{"compound": "BaY2O4 (barium yttrium oxide)", "space_group": "Fd-3m, cubic", "method": "r²SCAN", "stiffness matrix element C11 [GPa]": 138, "stiffness matrix element C12 [GPa]": 98.6, "stiffness matrix element C44 [GPa]": 48.5}
{"compound": "Nb(S2)(P2S6)", "space_group": "Cmce", "method": "r2SCAN+rVV10", "stiffness matrix element C44 [GPa]": 6.5, "stiffness matrix element C55 [GPa]": 6.2, "stiffness matrix element C66 [GPa]": 27.7}
{"compound": "HfNbMo", "space_group": "I4mm", "method": "r²SCAN", "remark": "elastically unstable", "stiffness matrix element C11 [GPa]": 273, "stiffness matrix element C12 [GPa]": 112, "stiffness matrix element C13 [GPa]": 108, "stiffness matrix element C33 [GPa]": 257, "stiffness matrix element C44 [GPa]": -3.8, "stiffness matrix element C66 [GPa]": 3.0}
{"compound": "CaLaPd4Si4", "space_group": "P4/mmm, tetragonal", "method": "r²SCAN", "stiffness matrix element C11 [GPa]": 191, "stiffness matrix element C12 [GPa]": 68.2, "stiffness matrix element C13 [GPa]": 96.2, "stiffness matrix element C33 [GPa]": 188, "stiffness matrix element C44 [GPa]": 61.5, "stiffness matrix element C66 [GPa]": 40.8}
{"compound": "Na2Sn2S3", "space_group": "Cm, monoclinic", "method": "r2SCAN+rVV10", "stiffness matrix element C46 [GPa]": -6.1}
{"compound": "Sr2PtAuAl4", "space_group": "Amm2, orthorhombic", "method": "r²SCAN", "stiffness matrix element C44 [GPa]": 26.6, "stiffness matrix element C55 [GPa]": 30.6, "stiffness matrix element C66 [GPa]": 63.7}
{"compound": "SnV3O9", "space_group": "Cc, monoclinic", "method": "r2SCAN+U", "stiffness matrix element C46 [GPa]": 1.2}
{"compound": "Rb2Zn(SeO4)2·6H2O", "space_group": "P2_1/c, monoclinic", "method": "r²SCAN", "stiffness matrix element C11 [GPa]": 36.8, "stiffness matrix element C12 [GPa]": 19.2, "stiffness matrix element C13 [GPa]": 22.4, "stiffness matrix element C22 [GPa]": 43.9, "stiffness matrix element C23 [GPa]": 15.5, "stiffness matrix element C33 [GPa]": 42.7}
{"compound": "Ag2Ru2O7", "space_group": "C2/m, monoclinic", "method": "r²SCAN", "stiffness matrix element C11 [GPa]": 212, "stiffness matrix element C12 [GPa]": 57.6, "stiffness matrix element C13 [GPa]": 74.9, "stiffness matrix element C22 [GPa]": 57.3, "stiffness matrix element C23 [GPa]": 55.2, "stiffness matrix element C33 [GPa]": 76.7}
{"compound": "CaIn2SnTe4", "space_group": "P2/m", "method": "r2SCAN+rVV10", "stiffness matrix element C46 [GPa]": 9.6}
{"compound": "ordered InAs0.25P0.75", "space_group": "Amm2, orthorhombic", "method": "r2SCAN+rVV10 and r2SCAN", "stiffness matrix element C44 [GPa]": 43.6, "stiffness matrix element C55 [GPa]": 43.5, "stiffness matrix element C66 [GPa]": 20.8}
{"compound": "krauskopfite (BaSi2O4(OH)2·2H2O)", "method": "r²SCAN", "stiffness matrix element C46 [GPa]": 8.0}
{"compound": "BaCuCmTe3", "space_group": "Cmcm, orthorhombic", "method": "r2SCAN+rVV10", "stiffness matrix element C44 [GPa]": 6.1, "stiffness matrix element C55 [GPa]": 23.5, "stiffness matrix element C66 [GPa]": 34.4}
{"compound": "C21H21OP", "space_group": "R3, rhombohedral", "method": "r2SCAN+rVV10", "stiffness matrix element C11 [GPa]": 19.0, "stiffness matrix element C12 [GPa]": 6.6, "stiffness matrix element C13 [GPa]": 9.4, "stiffness matrix element C33 [GPa]": 14.8, "stiffness matrix element C44 [GPa]": 3.8, "stiffness matrix element C14 [GPa]": -2.4}
{"compound": "DyZn5", "space_group": "P6/mmm, hexagonal", "method": "r²SCAN", "stiffness matrix element C11 [GPa]": 153, "stiffness matrix element C12 [GPa]": 61.7, "stiffness matrix element C13 [GPa]": 55.0, "stiffness matrix element C33 [GPa]": 191, "stiffness matrix element C44 [GPa]": 67.3}
{"compound": "CaLaPd10", "space_group": "Pmmm", "method": "r²SCAN", "stiffness matrix element C44 [GPa]": 44.7, "stiffness matrix element C55 [GPa]": 50.6, "stiffness matrix element C66 [GPa]": 50.7}
{"compound": "CrSnS3", "space_group": "R-3, rhombohedral", "method": "r2SCAN+rVV10", "stiffness matrix element C11 [GPa]": 125, "stiffness matrix element C12 [GPa]": 42.5, "stiffness matrix element C13 [GPa]": 23.6, "stiffness matrix element C33 [GPa]": 13.1, "stiffness matrix element C44 [GPa]": 15.3, "stiffness matrix element C14 [GPa]": 0.0}
{"compound": "La3MgAlTe7", "space_group": "P6_3, hexagonal", "method": "r2SCAN+rVV10", "stiffness matrix element C11 [GPa]": 68.9, "stiffness matrix element C12 [GPa]": 21.2, "stiffness matrix element C13 [GPa]": 34.3, "stiffness matrix element C33 [GPa]": 45.2, "stiffness matrix element C44 [GPa]": 24.4}
{"compound": "LaMnRhP2", "space_group": "I-4m2, tetragonal", "method": "r²SCAN", "stiffness matrix element C11 [GPa]": 189, "stiffness matrix element C12 [GPa]": 64.4, "stiffness matrix element C13 [GPa]": 81.7, "stiffness matrix element C33 [GPa]": 104, "stiffness matrix element C44 [GPa]": 39.3, "stiffness matrix element C66 [GPa]": 52.1}
{"compound": "Sm(NH2SO3)3·H2O", "space_group": "P-1, triclinic", "method": "r2SCAN+rVV10", "stiffness matrix element C11 [GPa]": 64.9, "stiffness matrix element C12 [GPa]": 16.9, "stiffness matrix element C13 [GPa]": 19.6, "stiffness matrix element C22 [GPa]": 63.2, "stiffness matrix element C23 [GPa]": 16.6, "stiffness matrix element C33 [GPa]": 56.6}
{"compound": "ZnSnSb2", "space_group": "I-42d", "method": "r2SCAN+rVV10", "stiffness matrix element C11 [GPa]": 74.1, "stiffness matrix element C12 [GPa]": 38.5, "stiffness matrix element C13 [GPa]": 37.6, "stiffness matrix element C33 [GPa]": 75.2, "stiffness matrix element C44 [GPa]": 35.3, "stiffness matrix element C66 [GPa]": 35.8}
{"compound": "C9H10HoN3O9", "space_group": "P-1", "method": "r2SCAN+rVV10", "stiffness matrix element C24 [GPa]": -2.3, "stiffness matrix element C25 [GPa]": -2.5, "stiffness matrix element C26 [GPa]": 15.1, "stiffness matrix element C34 [GPa]": 0.3, "stiffness matrix element C35 [GPa]": -5.3, "stiffness matrix element C36 [GPa]": 6.6}
{"compound": "LiOsF6", "space_group": "R-3, rhombohedral", "method": "r²SCAN", "stiffness matrix element C15 [GPa]": -0.1}
{"compound": "Cr3V(PO4)6", "space_group": "P1", "method": "r2SCAN+U", "stiffness matrix element C11 [GPa]": 138, "stiffness matrix element C12 [GPa]": 14.0, "stiffness matrix element C13 [GPa]": 41.2, "stiffness matrix element C22 [GPa]": 130, "stiffness matrix element C23 [GPa]": 45.1, "stiffness matrix element C33 [GPa]": 97.8}